Crystal, Space group, Theory, ω_p [eV], Root-mean-square Fermi velocity [×10⁵ m/s], λ × ρ_0 [×10⁻¹⁶ Ω m²], Minimum plasma frequency [eV], Plasma frequency along the direction where it is highest [eV], ρ × λ (best axis) [×10⁻¹⁶ Ω m²]
GaAg₂S₃, Imm2, r2SCAN, 1.93, 2.58, 36.2, 1.53, 2.40, 22.6
BiRu₂Sc₆, Immm, r2SCAN, 1.62, 1.53, 32.4, 1.49, 1.85, 28.6